{"compound": "SnNi3Pt4", "space_group": "I4/mmm", "method": "PBEsol+DMFT", "γ [mJ/(mol K²)]": 65.200}
{"compound": "a-Si0.247C0.753:H (7 at.% H, ρ = 2.629 g/cm³)", "method": "r2SCAN+rVV10", "remark": "a learned potential made the glass", "vibrational entropy at 300 K [k_B per atom]": 0.972, "phonon zero-point energy [meV/atom]": 144}
{"compound": "ordered W0.75Mo0.25", "space_group": "P4/mmm", "method": "DFT (PBEsol)", "standard entropy at 298.15 K [J/(mol K)]": 31.64}
{"compound": "MgGa2GeO6", "space_group": "P2/c", "method": "PET-MAD, harmonic, at constant volume, on a structure that the potential relaxed and DFT didn't", "harmonic phonon heat capacity at 298 K calculated with a machine-learned potential [J/(mol K)]": 181}
{"compound": "Ti2Co2IrPtAl2", "space_group": "P-4m2", "method": "r2SCAN meta-GGA", "energy above hull (E_hull) [meV/atom]": 0.0, "cohesive energy of the solid [eV/atom]": 5.74, "total DOS at the Fermi energy [per eV per atom]": 0.35, "bare electronic specific heat coefficient γ [mJ/(mol K²)]": 6.48, "crystal density [g/cm^3]": 9.92, "formation energy with SOC [eV/atom]": -0.889}
{"compound": "Ti2As", "space_group": "I4/mmm", "method": "PBEsol+DMFT", "γ [mJ/(mol K²)]": 6.207}
{"compound": "PdSn with 1/12 substitution of Pd atoms by Au and 6/12 substitution of Sn atoms by Sb", "method": "r2SCAN meta-GGA", "volume change on formation from the elements [%]": -8.26, "formation enthalpy [eV/atom]": -0.4777, "energy relative to the lowest-energy decomposition products [eV/atom]": -0.0012}
{"compound": "Al2ZnAg8", "space_group": "C2/m", "method": "r2SCAN meta-GGA", "energy above hull (E_hull) [meV/atom]": 29, "cohesive energy of the solid [eV/atom]": 2.91, "total DOS at the Fermi energy [per eV per atom]": 0.24, "bare electronic specific heat coefficient γ [mJ/(mol K²)]": 6.3, "crystal density [g/cm^3]": 8.97}